Computed values

[HSE12s] Y₂TiInN (space group P4/mmm, #123): total magnetic moment per formula unit = 2.02 μB
[DFT-PBEsol] HfCoPdIn (space group P4/nmm, #129) (remark: another spin order may be lower): total magnetic moment per formula unit = 0.71 μB